Calculated properties

Calculations on Na2 Pb3 S4 [C2/m] with r²SCAN+rVV10 yield a magnetic moment of 0.00 μB/formula unit. Calculations on Fe1 O1 [C2/c] with hybrid DFT (HSE06) yield a magnetic moment of 0.00 μB/formula unit. With r²SCAN+rVV10, we obtain for Cd2 Hg1 Te3 [Cc] a magnetic moment of 0.00 μB/formula unit. With DFT-PBE, we obtain for Ni1 Pb3 Zr5 [P6_3/mcm] a magnetic moment of 0.00 μB/formula unit. Calculations on MnIn2GaO6 [P-6m2] with DFT (r2SCAN) yield a magnetic moment of 0.00 μB/formula unit. Calculations on Br1 Cl4 P1 [P4/nmm] with r²SCAN+rVV10 yield a magnetic moment of 0.00 μB/formula unit. With DFT (r2SCAN), we obtain for Al1 Zr3 [Pm-3m] a magnetic moment of 0.00 μB/formula unit. Calculations on ullmannite-type NiSbSe with r²SCAN+rVV10 yield a magnetic moment of 0.00 μB/formula unit. Calculations on elpasolite Rb2KCrF6 with DFT (r2SCAN) yield a magnetic moment of 3.0 μB/formula unit. Calculations on Hf1 La2 O4 [P3m1] with r²SCAN+rVV10 (remark: the magnetic order is undecided) yield a magnetic moment of 0.50 μB/formula unit. With hybrid DFT (HSE06), we obtain for Fe1 Mo2 Ta3 [P4/mmm] (remark: other calculations of this phase find no net moment) a magnetic moment of 1.16 μB/formula unit. Calculations on Ba2 La2 Mn4 O11 [Cmmm] with r²SCAN+U yield a magnetic moment of 0.00 μB/formula unit. With DFT (r2SCAN), we obtain for C1 La2 N2 O2 [P-3m1] a magnetic moment of 0.00 μB/formula unit. With DFT (LDA), we obtain for MnP-type PdSi [Pnma] a magnetic moment of 0.00 μB/formula unit. With DFT (r2SCAN), we obtain for Ga2 In1 Th2 [P4/mbm] a magnetic moment of 0.00 μB/formula unit. Calculations on Sr5Bi3O [I4/mcm] with r²SCAN+rVV10 yield a magnetic moment of 0.00 μB/formula unit. With hybrid DFT (HSE06), we obtain for Cd15 Mg1 O16 [Im-3m] a magnetic moment of 0.00 μB/formula unit. With r²SCAN+rVV10, we obtain for Al2 Se6 Zn3 [C2] a magnetic moment of 0.00 μB/formula unit. Calculations on Ca1 Fe4 Sb12 [Im-3] with WC (remark: other calculations of this phase find no net moment) yield a magnetic moment of 1.96 μB/formula unit. Calculations on K2 Mn3 P3 [Imm2] with DFT (r2SCAN) (remark: the magnetic order is undecided) yield a magnetic moment of 4.01 μB/formula unit. Calculations on As1 Ca3 N1 [Imma] with r²SCAN+rVV10 yield a magnetic moment of 0.00 μB/formula unit. With r²SCAN+U, we obtain for Li1 Ni1 O4 Sb1 [Imma] a magnetic moment of 0.00 μB/formula unit. Calculations on N5 Ta4 V1 [I4/m] with DFT-PBEsol (remark: another spin order may be lower) yield a magnetic moment of 1.33 μB/formula unit. With r²SCAN+U, we obtain for Cs1 Cu1 O1 [I4_1/acd] a magnetic moment of 0.00 μB/formula unit.